Compound  Space group  Case  Method  Remark  Result  measured
O60Sc40 glass  -  gallium substitutional on scandium, site average  r2SCAN meta-GGA  the same calculation in HSE06 failed its lab check; a learned potential made the glass  (+1/0) defect level above the top of the valence band 0.13 eV; (0/−1) defect level above the top of the valence band 4.17 eV; (−1/−2) defect level above the top of the valence band 3.36 eV; (0/−2) defect level above the top of the valence band 3.77 eV  -
GeScSe3  Cmc2_1  -  HSE06+D3  -  volume 23 Å³ per atom  -
AlNaTe2  P-1  -  r2SCAN meta-GGA  -  shear modulus μ 10 GPa; E 25 GPa  -
ordered Ba0.125Sr0.375Ca0.5  Pmn2_1  -  r2SCAN meta-GGA  -  elastic stiffness C11 31.5 GPa; elastic stiffness C12 6.4 GPa; elastic stiffness C13 3.8 GPa; elastic stiffness C22 19.8 GPa; elastic stiffness C23 13.5 GPa; elastic stiffness C33 21.8 GPa  -
Ag3Pd4  I4/mmm  -  r2SCAN meta-GGA  -  Pd 4d orbital occupancy per atom 9.4; centroid of the occupied Pd 4d PDOS (E_F = 0) -2.15 eV; Ag 4d orbital occupancy per atom 9.9; centroid of the occupied Ag 4d PDOS (E_F = 0) -4.39 eV  -
CoFeGaV  F-43m  -  N12  without LO-TO splitting  highest optical phonon frequency at Γ 250 cm^-1  -
Co2O6PbSb  R3  -  r2SCAN+U  -  average Bader volume of Pb 25.3 Å3; average Bader volume of Co 8.4 Å3; average Bader volume of Sb 9.3 Å3; average Bader volume of O 14.0 Å3  -
Mg2TiTa2N6  C2/m  -  HSE06+SOC  -  intrinsic thermopower along the most conductive direction at 900 K -34 uV/K; Seebeck coefficient α without doping (second most conductive axis, T = 900 K) 146 uV/K; Seebeck coeff. (intrinsic, 3rd most conductive direction, 900 K) -469 uV/K  -
K3Cr(O2)4  I-42m  -  r2SCAN+SOC  -  Cr orbital magnetic moment (spin quantization axis along c) -0.022 Bohr magnetons; m_orb(Cr) for M ∥ a -0.008 Bohr magnetons  -
KNaO7P2Zn  P2_1/c  T = 300 K  r2SCAN meta-GGA  -  frequency below which phonons contribute 50% of κ_L 45 cm^-1; frequency below which phonons contribute 90% of κ_L 202 cm^-1  -
Fm-3m PaN(100) on I41/a SrWO4(001)  -  -  r2SCAN+rVV10  -  shortest nearest-neighbor distance across the interface 2.30 angstrom; interfacial dipole shift -0.08 eV  -
Sr2Zn15Ga2  R-3m  -  r2SCAN meta-GGA  -  elastic stiffness C11 140 GPa; elastic stiffness C12 42.9 GPa; elastic stiffness C13 33.1 GPa; elastic stiffness C33 161 GPa; elastic stiffness C44 53.4 GPa; elastic stiffness C14 -1.0 GPa  -
MgIn2  Cmmm  -  DFT (PBEsol)  -  wavenumber of the lowest-lying optical phonon at the Brillouin zone centre (negative if imaginary) 50.51 cm^-1; λ_e-ph 0.592; electronic mean free path at T = 300 K 10.45 nm  -
NaHS  P21/m  -  r2SCAN meta-GGA  -  ΔH_f -0.8 eV per atom  NaHS (R-3m): formation enthalpy = -237.23 kJ/mol (298 K)
Bi3HfTiTa11O36  P1  -  r2SCANh  -  ΔH_f -2.9 eV per atom  -
FeNi3  C2/m  -  r2SCAN meta-GGA  -  calculated bandgap 0.0 eV  -